PtCu4Al2 (C2/m)
functional: r²SCAN, for the best-conducting or the mean polarisation
lowest plasmon energy (best-conducting or mean polarization): 18.06 eV

LiGaO2 (I4_1/amd)
functional: HSE
net magnetization: 0.0 μB/atom